crystal & symmetry & theory & result \\
\hline
GeHf2O8Si & I-4m2 & r2SCAN meta-GGA & unit cell volume 266.6 Å³; number of formula units Z 2 \\
CuCrS2 & R3m & PET-OMat-S (machine-learned potential) & unit cell volume (hexagonal axes, 12 atoms) 197.4 Å³ \\
Co2NbPt & Fm-3m & LAK & unit cell volume 233.7 Å³; number of atoms in the cell 16 \\
RbSnCl3 & P21/m & HSE06 hybrid DFT & unit cell volume 353.2 Å³; number of formula units Z 2 \\
Fe2N6Pu3 & I4/mmm & r2SCAN meta-GGA & unit cell volume 259.4 Å³; number of formula units Z 2 \\
Li2MgMn3O6 & C2/m & r2SCAN meta-GGA & unit cell volume (Z = 2) 227.0 Å³ \\
AuCa2N & R3m & mBEEF & unit cell volume (hexagonal axes) 250.6 Å³; number of formula units Z 3 \\
AlHf2O3 & Pmma & r2SCAN meta-GGA & unit cell volume (48 atoms) 717.1 Å³ \\
fcc palladium & - & r2SCAN meta-GGA & unit cell volume (4 atoms) 59.85 Å³; volume per atom 14.96 Å³ \\
AlInN2 & P3m1 & GGA-PBEsol & unit cell volume 51.58 Å³; number of atoms in the cell 4 \\
Ge3Mg4N8Si & P1 & GGA-PBEsol & unit cell volume 183.9 Å³; number of atoms in the cell 16 \\
AlScTiZr & P4/nmm & r2SCAN+SOC & unit cell volume 157.4 Å³; number of atoms in the cell 8 \\
BaGeMg & P4/nmm & GGA-PBE & unit cell volume 175.0 Å³; number of atoms in the cell 6 \\
AgFr2I6Lu & Fm-3m & PET-MAD-S 1.6 (machine-learned potential) & unit cell volume 1744 Å³; number of atoms in the cell 40; volume per atom 43.60 Å³ \\
stannite CZGeS & - & PET-OMAD-S (machine-learned potential) & unit cell volume (16 atoms) 290.7 Å³; volume per atom 18.17 Å³ \\
As3Ge2Li & Imm2 & r2SCAN meta-GGA & unit cell volume 276.1 Å³; number of atoms in the cell 12 \\